* LaCo2GeN (space group Cmcm): PBEsol+DMFT γ 25.500 mJ/(mol K²)
* tetragonal Ga₂SbBi (space group I-42d): r2SCAN meta-GGA lowest ω_opt(Γ) (< 0 if imaginary) 45.68 cm-1, mean coefficient of linear thermal expansion at room temperature 6.561 ppm/K, thermodynamic Grüneisen parameter γ_th at room temperature 0.719, C_p(300 K) 96.20 J/(mol K), standard entropy at 298.15 K 164.52 J/(mol K)
* orthorhombic Ti₆O (010) surface (space group Cmmm), t_film = 4.1 Å: PBEsol+DMFT γ 47.257 mJ/(mol K²)
* defect chalcopyrite CdAl₂Te₄: r²SCAN+rVV10 entropy of lattice vibrations at 50 K 51.8 J/(mol K), entropy of lattice vibrations at 100 K 119.0 J/(mol K), entropy of lattice vibrations at 200 K 214.2 J/(mol K), entropy of lattice vibrations at 298 K 277.9 J/(mol K), entropy of lattice vibrations at 600 K 396.2 J/(mol K), entropy of lattice vibrations at 1000 K 484.4 J/(mol K)
* tetragonal Ta₂NbPt (space group P4₂/mmc): r2SCAN meta-GGA formation energy relative to the convex hull 0.0 meV per atom, cohesive energy of the solid 7.47 eV per atom, total density of states (TDOS) at E_F 1.19 per eV per atom, bare linear specific-heat coefficient γ_b 11.20 mJ/(mol K²), ρ 15.65 g cm⁻³, formation energy per atom including spin-orbit coupling -0.478 eV per atom
* HfPd6Zn (space group P4/mmm): r2SCAN meta-GGA formation energy relative to the convex hull 15 meV per atom, cohesive energy of the solid 4.68 eV per atom, total density of states (TDOS) at E_F 0.61 per eV per atom, bare linear specific-heat coefficient γ_b 11.60 mJ/(mol K²), ρ 12.05 g cm⁻³, formation energy per atom including spin-orbit coupling -0.626 eV per atom
* rhombohedral TiW₂N₃ (space group R32): PBEsol+DMFT γ 5.646 mJ/(mol K²)
* monoclinic KPr(SeO₄)₂ (space group P2₁/c): r2SCAN meta-GGA entropy of lattice vibrations at 50 K 26 J/(mol K), entropy of lattice vibrations at 100 K 86 J/(mol K), entropy of lattice vibrations at 200 K 192 J/(mol K), entropy of lattice vibrations at 298 K 274 J/(mol K), entropy of lattice vibrations at 600 K 449 J/(mol K), entropy of lattice vibrations at 1000 K 593 J/(mol K)
* tetragonal YAgIn₂ (space group I4/mmm): r2SCAN meta-GGA formation energy relative to the convex hull 2 meV per atom, cohesive energy of the solid 3.41 eV per atom, total density of states (TDOS) at E_F 0.31 per eV per atom, bare linear specific-heat coefficient γ_b 2.92 mJ/(mol K²), ρ 7.70 g cm⁻³
* orthorhombic Zr₃PdPt₂In₂Al (space group Amm2): r2SCAN meta-GGA formation energy relative to the convex hull 0.0 meV per atom, cohesive energy of the solid 5.47 eV per atom, total density of states (TDOS) at E_F 0.26 per eV per atom, bare linear specific-heat coefficient γ_b 5.40 mJ/(mol K²), ρ 10.01 g cm⁻³, formation energy per atom including spin-orbit coupling -0.926 eV per atom
* amorphous La50Ti50: r2SCAN meta-GGA (remark: a learned potential made the glass; the alloy has partly unmixed) vibrational contribution to the entropy at room temperature 5.33 k_B per atom, ZPVE 22.3 meV per atom
* orthorhombic TaRhCoPt (space group Pmmm), +0.5% axial strain in the [001] direction: PBEsol+DMFT γ 13.024 mJ/(mol K²)
* orthorhombic Ca₃Au₉Zn₂ (space group Immm): r2SCAN meta-GGA formation energy relative to the convex hull 39 meV per atom, cohesive energy of the solid 3.41 eV per atom, total density of states (TDOS) at E_F 0.34 per eV per atom, bare linear specific-heat coefficient γ_b 11.2 mJ/(mol K²), ρ 11.65 g cm⁻³, formation energy per atom including spin-orbit coupling -0.559 eV per atom
* orthorhombic IrCo₅Ag₂ (space group Amm2), under uniaxial strain of +1% in the [001] direction, other dimensions fixed: PBEsol+DMFT γ 273.44 mJ/(mol K²)
* tetragonal TaRhPtZn (space group I-4m2): r2SCAN meta-GGA formation energy relative to the convex hull 3 meV per atom, cohesive energy of the solid 5.81 eV per atom, total density of states (TDOS) at E_F 0.23 per eV per atom, bare linear specific-heat coefficient γ_b 2.12 mJ/(mol K²), ρ 15.23 g cm⁻³, formation energy per atom including spin-orbit coupling -0.670 eV per atom
* Sc6Bi2As (space group P-62m): r2SCAN meta-GGA formation energy relative to the convex hull 20 meV per atom, cohesive energy of the solid 4.30 eV per atom, total density of states (TDOS) at E_F 0.55 per eV per atom, bare linear specific-heat coefficient γ_b 11.70 mJ/(mol K²), ρ 6.14 g cm⁻³, formation energy per atom including spin-orbit coupling -0.770 eV per atom
* Fe3B2 (space group P4/mbm): a learned potential, quasi-harmonic to first order, at constant pressure, without any electrons' part, on a structure that the potential relaxed and DFT didn't constant-pressure heat capacity at room temperature from a machine-learning potential 98.0 J/(mol K)
* a-Si-Ge-O (cation ratio Si:Ge = 73:27): r²SCAN+rVV10 (remark: a learned potential made the glass; the cells have voids) vibrational contribution to the entropy at room temperature 1.84 k_B per atom, ZPVE 98.1 meV per atom
* tetragonal Cu₂MnGaSe₄ (space group I-42m): r2SCAN meta-GGA entropy of lattice vibrations at 50 K 40.8 J/(mol K), entropy of lattice vibrations at 100 K 111.2 J/(mol K), entropy of lattice vibrations at 200 K 220.8 J/(mol K), entropy of lattice vibrations at 298 K 294.4 J/(mol K), entropy of lattice vibrations at 600 K 430.4 J/(mol K), entropy of lattice vibrations at 1000 K 531.2 J/(mol K)
* TiTaGaC (space group P-3m1): PBEsol+DMFT γ 3.104 mJ/(mol K²)
* PtCuSb4 (space group P21/c): r2SCAN meta-GGA formation energy relative to the convex hull 74 meV per atom, cohesive energy of the solid 3.48 eV per atom, total density of states (TDOS) at E_F 0.44 per eV per atom, bare linear specific-heat coefficient γ_b 6.18 mJ/(mol K²), ρ 9.07 g cm⁻³, formation energy per atom including spin-orbit coupling -0.184 eV per atom
* hexagonal AgCl (space group P6₃/mmc): r²SCAN, harmonic, at constant volume C_V(298 K) from r2SCAN harmonic phonons 48.8 J/(mol K) [lab value: AgCl (Fm-3m): heat capacity 50.79 J/(mol K) (298 K)]
* CoAu2CuSn2 (space group Immm), +1.5% uniaxial strain along [100]: PBEsol+DMFT (remark: not the ground state) γ 18.450 mJ/(mol K²)
* tetragonal CrMnNi₆ (space group P4/mmm): r2SCAN meta-GGA formation energy relative to the convex hull 18 meV per atom, cohesive energy of the solid 4.41 eV per atom, total density of states (TDOS) at E_F 0.79 per eV per atom, bare linear specific-heat coefficient γ_b 14.88 mJ/(mol K²), ρ 8.62 g cm⁻³
* CsTcP (space group P4/nmm): r²SCAN+rVV10 formation energy relative to the convex hull 14 meV per atom, cohesive energy of the solid 4.13 eV per atom, total density of states (TDOS) at E_F 0.81 per eV per atom, bare linear specific-heat coefficient γ_b 5.76 mJ/(mol K²), ρ 4.32 g cm⁻³
* MgZn2Te3 (space group Cc): r²SCAN+rVV10, harmonic ω_max (r2SCAN) 276 cm-1, r²SCAN-calculated S_vib at 298 K 239.4 J/(mol K), largest-magnitude imaginary frequency in the r2SCAN phonon spectrum (shown as negative, 0 if none) 0 cm-1, square root of the one-axis MSD of tellurium atoms at 0 K calculated with the r²SCAN functional 0.041 Å, Te phonon band center from r2SCAN 109 cm-1, Te-sublattice mean force constant at the r2SCAN level 114 N/m
* ScZr2Ru4Al (space group R-3m): r2SCAN meta-GGA formation energy relative to the convex hull 9 meV per atom, cohesive energy of the solid 6.24 eV per atom, total density of states (TDOS) at E_F 0.46 per eV per atom, bare linear specific-heat coefficient γ_b 8.64 mJ/(mol K²), ρ 8.53 g cm⁻³
* Ca2Rh5AlSi2 (space group P4/mbm): r2SCAN meta-GGA formation energy relative to the convex hull 41 meV per atom, cohesive energy of the solid 5.31 eV per atom, total density of states (TDOS) at E_F 0.26 per eV per atom, bare linear specific-heat coefficient γ_b 6.0 mJ/(mol K²), ρ 7.16 g cm⁻³
* TaNi2B2 (space group Cmc21): r2SCAN meta-GGA formation energy relative to the convex hull 35 meV per atom, cohesive energy of the solid 6.47 eV per atom, total density of states (TDOS) at E_F 0.48 per eV per atom, bare linear specific-heat coefficient γ_b 5.65 mJ/(mol K²), ρ 11.01 g cm⁻³, formation energy per atom including spin-orbit coupling -0.536 eV per atom
* tetragonal Al₅P₃Sb₂ (space group I-4m2): r2SCAN meta-GGA lowest ω_opt(Γ) (< 0 if imaginary) 60.33 cm-1, mean coefficient of linear thermal expansion at room temperature 3.564 ppm/K, thermodynamic Grüneisen parameter γ_th at room temperature 0.524, C_p(300 K) 215.6 J/(mol K), standard entropy at 298.15 K 258.6 J/(mol K)
* tetragonal Ti₄O₅ (space group I4/m), (001) plane strained biaxially by -1%: PBEsol+DMFT γ 11.745 mJ/(mol K²)
* orthorhombic CoIr₃ (space group Pmm2): r2SCAN meta-GGA formation energy relative to the convex hull 32 meV per atom, cohesive energy of the solid 6.49 eV per atom, total density of states (TDOS) at E_F 0.78 per eV per atom, bare linear specific-heat coefficient γ_b 7.36 mJ/(mol K²), ρ 19.4 g cm⁻³, formation energy per atom including spin-orbit coupling 0.029 eV per atom